Calculated properties

LaMgPdSn2 (I-4m2) | r2SCAN | ⟨V_Bader⟩(La): 24.8 Å3 | ⟨V_Bader⟩(Mg): 6.6 Å3 | ⟨V_Bader⟩(Pd): 25.9 Å3 | ⟨V_Bader⟩(Sn): 31.7 Å3
Pt2ScY (Amm2) | r2SCAN | ⟨V_Bader⟩(Y): 14.3 Å3 | ⟨V_Bader⟩(Sc): 11.3 Å3 | ⟨V_Bader⟩(Pt): 28.0 Å3
CsLuZnTeSe2 (Cmcm) | r2SCAN+rVV10 | ⟨V_Bader⟩(Cs): 39.2 Å3 | ⟨V_Bader⟩(Lu): 14.9 Å3 | ⟨V_Bader⟩(Zn): 14.7 Å3 | ⟨V_Bader⟩(Te): 41.8 Å3 | ⟨V_Bader⟩(Se): 38.8 Å3
Co8HfZn3 (P3m1) | r2SCAN | ⟨V_Bader⟩(Hf): 13.0 Å3 | ⟨V_Bader⟩(Co): 12.4 Å3 | ⟨V_Bader⟩(Zn): 12.6 Å3
Ba6CaSr12 (R-3) | r2SCAN | ⟨V_Bader⟩(Ba): 56.3 Å3 | ⟨V_Bader⟩(Sr): 62.7 Å3 | ⟨V_Bader⟩(Ca): 72.0 Å3
Al4La2O9 (Pbam) | r2SCAN | ⟨V_Bader⟩(La): 19.3 Å3 | ⟨V_Bader⟩(Al): 3.4 Å3 | ⟨V_Bader⟩(O): 14.4 Å3
AlO8Si3Tl (P-1) | r2SCAN | ⟨V_Bader⟩(Tl): 30.9 Å3 | ⟨V_Bader⟩(Al): 3.5 Å3 | ⟨V_Bader⟩(Si): 2.7 Å3 | ⟨V_Bader⟩(O): 18.0 Å3
C13H17ClN4O3 (P-1) | r2SCAN+rVV10 | ⟨V_Bader⟩(C): 8.7 Å3 | ⟨V_Bader⟩(H): 5.5 Å3 | ⟨V_Bader⟩(O): 15.9 Å3 | ⟨V_Bader⟩(N): 10.7 Å3 | ⟨V_Bader⟩(Cl): 34.1 Å3
C6H12F6O8S4Sr (C2/c) | r2SCAN+rVV10 | ⟨V_Bader⟩(Sr): 16.7 Å3 | ⟨V_Bader⟩(H): 6.0 Å3 | ⟨V_Bader⟩(C): 8.5 Å3 | ⟨V_Bader⟩(O): 16.4 Å3 | ⟨V_Bader⟩(S): 10.6 Å3 | ⟨V_Bader⟩(F): 15.0 Å3
B2Hf4InSn (P-6m2) | r2SCAN | ⟨V_Bader⟩(Hf): 14.7 Å3 | ⟨V_Bader⟩(In): 29.8 Å3 | ⟨V_Bader⟩(Sn): 29.1 Å3 | ⟨V_Bader⟩(B): 16.4 Å3
AuPb3 (I-42m) | r2SCAN | ⟨V_Bader⟩(Au): 25.8 Å3 | ⟨V_Bader⟩(Pb): 28.1 Å3
B2Co5Mg2Mo (P4/mbm) | r2SCAN | ⟨V_Bader⟩(Mg): 5.0 Å3 | ⟨V_Bader⟩(Mo): 15.1 Å3 | ⟨V_Bader⟩(Co): 13.5 Å3 | ⟨V_Bader⟩(B): 8.5 Å3
Al13Os4 (C2/m) | r2SCAN | ⟨V_Bader⟩(Os): 41.0 Å3 | ⟨V_Bader⟩(Al): 7.3 Å3
TlCaSbI6 (P312) | r2SCAN+rVV10 | ⟨V_Bader⟩(Tl): 33.3 Å3 | ⟨V_Bader⟩(Ca): 14.6 Å3 | ⟨V_Bader⟩(Sb): 23.1 Å3 | ⟨V_Bader⟩(I): 52.2 Å3
AuMo2Nb3 (P4/mmm) | r2SCAN | ⟨V_Bader⟩(Nb): 14.9 Å3 | ⟨V_Bader⟩(Mo): 18.1 Å3 | ⟨V_Bader⟩(Au): 21.6 Å3
AlAu14Cu (Amm2) | r2SCAN | ⟨V_Bader⟩(Cu): 11.7 Å3 | ⟨V_Bader⟩(Au): 18.1 Å3 | ⟨V_Bader⟩(Al): 7.5 Å3
At8Fe3 (C2/m) | r2SCAN+rVV10 | ⟨V_Bader⟩(Fe): 14.8 Å3 | ⟨V_Bader⟩(At): 48.5 Å3
Sb3Zr4 (I-43d) | r2SCAN | ⟨V_Bader⟩(Zr): 17.2 Å3 | ⟨V_Bader⟩(Sb): 30.9 Å3
LaBi2TaO7 (Imma) | r2SCAN | ⟨V_Bader⟩(La): 18.7 Å3 | ⟨V_Bader⟩(Bi): 18.2 Å3 | ⟨V_Bader⟩(Ta): 9.0 Å3 | ⟨V_Bader⟩(O): 14.4 Å3
AuNiSb2 (P-3m1) | r2SCAN | ⟨V_Bader⟩(Ni): 12.9 Å3 | ⟨V_Bader⟩(Au): 22.6 Å3 | ⟨V_Bader⟩(Sb): 23.0 Å3
BaCoO2Br (Cmcm) | r2SCAN+U | ⟨V_Bader⟩(Ba): 25.7 Å3 | ⟨V_Bader⟩(Co): 12.3 Å3 | ⟨V_Bader⟩(O): 15.5 Å3 | ⟨V_Bader⟩(Br): 41.1 Å3